DFT results

monoclinic Ba2O(SO4) (space group C2/m, no. 12)
functional: r²SCAN
volume: 17.7 Å³/atom

monoclinic Pt8Al2Ge (space group C2/m, no. 12)
functional: r²SCAN
volume: 15.4 Å³/atom

hexagonal Cs6AgAuO2 (space group P-6m2, no. 187)
functional: HSE
volume: 42.4 Å³/atom

Ti15TeO32 (space group P1)
functional: r²SCAN
volume: 10.6 Å³/atom

trigonal Sn3GeO8 (space group P3_221, no. 154)
functional: HSE
volume: 17.1 Å³/atom

tetragonal MgPd2Ag (space group P4/mmm, no. 123)
functional: GGA-PBEsol
volume: 15.5 Å³/atom

monoclinic Cr2(PO4)(P2O7) (space group C2/c, no. 15)
functional: r2SCANh
volume: 11.8 Å³/atom

tetragonal Ca2TiGeO6 (space group I4/m, no. 87)
functional: rigid-ion Morse (force field)
volume: 10.9 Å³/atom

monoclinic Pd8SbP2 (space group C2/m, no. 12)
functional: r²SCAN
volume: 15.3 Å³/atom

monoclinic Pr2OCl3 (space group C2/m, no. 12)
functional: r2SCAN+rVV10
volume: 24.5 Å³/atom

trigonal Y2Pt4PbGe (space group P-3m1, no. 164), 1 + 1 superlattice
functional: r²SCAN
volume: 19.9 Å³/atom

orthorhombic RbLuMgSe3 (space group Cmcm, no. 63)
functional: r2SCAN+rVV10
volume: 28.4 Å³/atom